We ran HSE06 on LaInTeO6 [P-31c] and found that its electronic part of the relative permittivity (ε_el) is 3.51, its refr. index is 1.87, its double refraction is 0.078, its sub-bandgap reflectance is 0.093 and its electronic polarisability is 14.1 Å³ per formula unit.
When Zn2Mn3O8 [P6_3mc, hexagonal] is calculated with r2SCAN+U and HSE06, the electronic part of the relative permittivity (ε_el) is 5.74, the ionic contribution to the dielectric constant is 8.06, the refr. index is 2.40, the double refraction is 0.503, the sub-bandgap reflectance is 0.169 and the electronic polarisability is 19.4 Å³ per formula unit.
When BaPbTi2O6 [I4mm] is calculated with r2SCANh, the electronic part of the relative permittivity (ε_el) is 5.39, the lowest zone-centre optical mode frequency is 80 cm⁻¹ and the top of the phonon spectrum at Γ with the LO–TO correction applied is 826 cm⁻¹.
We ran r2SCAN and r2SCAN+rVV10 on PbSnTe2 [R-3m, rhombohedral] and found that its electronic part of the relative permittivity (ε_el) is 33.4, its refr. index is 5.78, its double refraction is 0.011, its sub-bandgap reflectance is 0.497, its electronic polarisability is 28.8 Å³ per formula unit and its highest infrared-active longitudinal optical mode frequency is 126 cm⁻¹. Measurements on Pb0.50Sn0.50Te (alloy, NaCl type, Fm-3m) find an electronic permittivity of 39.3 (4.5e+20 carriers per cm³, 300 K, p-type, Drude fit, infrared reflectivity).